First-principles data

We ran PET-OMat-S (machine-learned potential) on Al₆BAs₇ in #160 and found that its unit cell volume (hexagonal axes, 42 atoms) is 934.0 Å³ and its volume per atom is 22.24 Å³.

We ran r2SCAN-L on Mg₂ZrCu in #139 and found that its unit cell volume is 303.5 Å³ and its number of formula units Z is 4.